{"formula": "Ca6Au", "sg": "P21/m", "xc": "DFT (r2SCAN)", "unit cell volume (14 atoms) [Å³]": 529.2, "volume per atom [Å³]": 37.80}
{"formula": "Ir3S2", "sg": "R32", "xc": "DFT (PBEsol)", "unit cell volume (hexagonal axes, 15 atoms) [Å³]": 236.2}
{"formula": "SrLiAl", "sg": "P63/mmc", "xc": "SevenNet-l3i5 (machine-learned potential)", "unit cell volume [Å³]": 340.1, "number of formula units Z": 4, "volume per atom [Å³]": 28.35}
{"formula": "KSrAs", "sg": "P4/nmm", "xc": "r²SCAN+rVV10", "unit cell volume (6 atoms) [Å³]": 224.3}
{"formula": "Al6As4PSb", "sg": "P3m1", "xc": "DFT (r2SCAN)", "unit cell volume [Å³]": 281.9, "number of atoms in the cell": 12}
{"formula": "orthorhombic nickel monosilicide", "sg": "Pnma", "xc": "r²SCANh", "unit cell volume [Å³]": 94.00, "number of atoms in the cell": 8}
{"formula": "BiGa4Sb3", "sg": "Pm", "xc": "PET-OMat-S+D3(BJ) (machine-learned potential)", "unit cell volume (Z = 1) [Å³]": 237.2}
{"formula": "Ba2Ge3Pd4Sb", "sg": "P-4m2", "xc": "DFT (r2SCAN)", "unit cell volume [Å³]": 219.7, "number of atoms in the cell": 10, "volume per atom [Å³]": 21.97}
{"formula": "CoNiSi4", "sg": "Pmmn", "xc": "DFT (r2SCAN)", "unit cell volume [Å³]": 151.7, "number of atoms in the cell": 12, "volume per atom [Å³]": 12.64}
{"formula": "HfTiO4 (hafnium titanate)", "sg": "P-421m", "xc": "DFT (PBE)", "unit cell volume [Å³]": 140.2, "number of atoms in the cell": 12}
{"formula": "As3Ca2Mn2PRh2", "sg": "C2", "xc": "PET-OMat-S (machine-learned potential)", "unit cell volume [Å³]": 344.4, "number of atoms in the cell": 20, "volume per atom [Å³]": 17.22}
{"formula": "MoSSe", "sg": "P-6m2", "xc": "GFN1-xTB (tight binding)", "remark": "doubtful: it relaxed to a cell whose proportions differ from the given one's by over 8%", "unit cell volume (6 atoms) [Å³]": 113.9}